DFT results

Q: What does PBE give for half-Heusler MnPdSb (space group F-43m)?
A: The cell volume is 240.5 Å³ and the number of atoms in the cell is 12.

Task: estimate the PBEsol result for Ga2InN3 (space group I4/mmm).
Answer: unit-cell volume 127.4 Å³ and number of atoms in the cell 12

Task: estimate the PBEsol result for intermetallic Sc₃Tl (space group Pm-3m).
Answer: volume of the unit cell 89.03 Å³ and number of formula units Z 1

Task: estimate the r2SCAN+U result for MnSi₂O₅ (space group C2/c).
Answer: unit cell volume 310.7 Å³ and number of formula units Z 4

Q: What does r2SCAN give for the molybdenum rhodium germanide MoRhGe (space group P-62m)?
A: The volume of the unit cell is 133.8 Å³, the number of formula units Z is 3 and the volume per atom is 14.87 Å³.

Q: What does rVV10 give for Ba (space group Im-3m)?
A: The volume of the conventional unit cell is 119.7 Å³, the number of atoms in the cell is 2 and the volume per atom is 59.84 Å³.

Task: estimate the r2SCAN+rVV10 result for the palladium gold molybdenum telluride Pd₂Au₂MoTe₅ (space group P-1).
Answer: volume of the conventional unit cell 1880 Å³ and number of formula units Z 8

Q: What does r2SCAN give for TaNbB2 (space group Pmn21)?
A: The volume of the conventional unit cell is 90.72 Å³ and the number of formula units Z is 2.